Q: What does BEEF-vdW give for MgZn3Se2Te2 [Pm]?
A: The energy of formation is -0.71 eV/atom.